formula	space group	theory	computed band gap with spin-orbit coupling [eV]
La2Au2As3	#12	DFT-HSE06	0.00